Calculated properties

| Formula | Symmetry | Theory | Result |
|---|---|---|---|
| Cu2VO3(PO4) | Cm | r2SCAN and HSE06 | largest longitudinal e 0.56 C/m²; size of hydrostatic d 6.8 pC/N; largest thickness coupling k2 2.1 %; largest clamped film e31f 0.58 C/m²; largest harvesting figure 4.0 GPa |
| CaYAlO₄ | I4mm, No. 107 | r2SCAN | largest longitudinal e 1.12 C/m²; largest longitudinal d 5.0 pC/N; largest shear d 5.9 pC/N; size of hydrostatic d 0.7 pC/N; largest longitudinal g 34.3 mV m/N; largest thickness coupling k2 2.6 % |
| ScV₂O₆ | Cm, No. 8 | r2SCAN+U and HSE06 | largest longitudinal e 0.99 C/m²; largest shear d 24.4 pC/N; largest thickness coupling k2 3.7 %; largest shear thickness coupling k2 7.2 %; largest clamped film e31f 0.80 C/m²; largest harvesting figure 5.1 GPa |
| PbBAsO₅ | P3₁, No. 144 | r2SCAN | largest longitudinal e 0.30 C/m²; largest longitudinal d 1.9 pC/N; largest shear d 4.3 pC/N; size of hydrostatic d 1.4 pC/N; largest longitudinal g 11.9 mV m/N; largest thickness coupling k2 0.3 % |
| Ca₃In₂O₆ | Pmc2₁, No. 26 | r2SCAN | largest longitudinal e 0.98 C/m²; largest longitudinal d 6.8 pC/N; largest shear d 6.9 pC/N; size of hydrostatic d 4.5 pC/N; largest longitudinal g 38.9 mV m/N; largest thickness coupling k2 3.2 % |
| SrCaMgSbP | Cmc21 | r2SCAN+rVV10 and r2SCAN | largest longitudinal e 0.49 C/m²; largest longitudinal d 10.7 pC/N; largest shear d 18.1 pC/N; size of hydrostatic d 3.4 pC/N; largest longitudinal g 79.0 mV m/N; largest thickness coupling k2 2.8 % |
| gamma-Li₃PS₄ | - | r2SCAN | largest longitudinal e 0.29 C/m²; largest longitudinal d 8.4 pC/N; largest shear d 12.6 pC/N; size of hydrostatic d 1.1 pC/N; largest longitudinal g 139 mV m/N; largest thickness coupling k2 2.4 % |
| Pb₂ZrTiO₆ | Cm, No. 8 | r2SCAN | largest longitudinal e 7.38 C/m²; size of hydrostatic d 21.3 pC/N; largest longitudinal g 119 mV m/N; largest thickness coupling k2 36.1 %; largest shear thickness coupling k2 81.2 %; largest clamped film e31f 12.6 C/m² |